Within r²SCAN, monoclinic Ni2Cu3Au4 (C2/m) is found to have a mean imaginary part of the interband dielectric function from 800 to 2500 nm of 26.
Within r²SCAN, the (100) surface of InGaPSb (Pmm2) (18.9 Å film) is found to have a surface energy γ of 0.37 J/m².
Within r2SCAN+rVV10, tetragonal La2MgNiBi (P4/mmm) is found to have a ΔE_f of -0.57 eV/atom.
Within r2SCAN+U+rVV10, rhombohedral RbCeCo2Cl8 (R-3) is found to have a d_NN(Co–Cl) of 2.20 Å, a d_NN(Ce–Cl) of 2.77 Å and a d_NN(Rb–Cl) of 3.60 Å.